At the r2SCAN+rVV10 with HSE06 band edges level, the magnesium scandium sulfide (100)/Sc4C3 (100) heterojunction shows a hole barrier from MgSc2S4 into Sc4C3 of -2.43 eV and an electron barrier from Sc4C3 into MgSc2S4 of -0.80 eV. At the r2SCAN+rVV10 with HSE06 band edges level, I4/mmm OsAl2(110) on F-43m GaAs(110), fit 3 shows a hole barrier from OsAl2 into GaAs of 0.238 eV and an electron barrier from GaAs into OsAl2 of -0.0338 eV. At the r2SCAN+rVV10 with HSE06 band edges level, the La2GeI2 (0001)/strontium titanate (110) heterojunction shows a hole barrier from La2GeI2 into SrTiO3 of 1.95 eV and an electron barrier from SrTiO3 into La2GeI2 of -0.75 eV. At the r2SCAN+rVV10 with HSE06 band edges level, the strontium pyroborate (001)/strontium orthovanadate (01-12) heterojunction shows a hole barrier from Sr2B2O5 into Sr3V2O8 of -0.05 eV and an electron barrier from Sr3V2O8 into Sr2B2O5 of 0.88 eV. According to r2SCAN+rVV10 with HSE06 band edges, the gadolinium indate (10-10)/titanium dioxide (110) [P42/mnm] heterojunction (remark: 4f levels left out) has a hole barrier from GdInO3 into TiO2 of -0.245 eV and an electron barrier from TiO2 into GdInO3 of -0.0793 eV. According to r2SCAN+rVV10 with HSE06 band edges, the hexagonal molybdenum disulfide (0001)/K2PtS2 (011) heterojunction has a hole barrier from MoS2 into K2PtS2 of -0.447 eV and an electron barrier from K2PtS2 into MoS2 of -1.41 eV. According to r2SCAN+rVV10 with HSE06 band edges, P3121 GeO2(10-11) on I41/a HfGeO4(001) has a hole barrier from GeO2 into HfGeO4 of 0.0749 eV and an electron barrier from HfGeO4 into GeO2 of -0.736 eV. At the r2SCAN+rVV10 with HSE06 band edges level, C2/c CaAl4O7(100) on Pnma SrCaSn(100) shows a hole barrier from CaAl4O7 into SrCaSn of -4.99 eV and an electron barrier from SrCaSn into CaAl4O7 of 0.27 eV.